{"formula": "Fe2SrSi2", "sg": "I4/mmm", "xc": "r2SCAN, with independent particles", "365 nm k value of the film": 2.30, "Re(ñ) of the film at 365 nm": 2.31}
{"formula": "copper metavanadate (CuV2O6)", "sg": "P-1", "xc": "r2SCAN+U with the gap of HSE06, with independent particles", "365 nm k value of the film": 0.02, "Re(ñ) of the film at 365 nm": 2.45}
{"formula": "SnY3LaSb3", "sg": "Pm-3m", "xc": "r2SCAN, with independent particles", "365 nm k value of the film": 1.91, "Re(ñ) of the film at 365 nm": 2.71}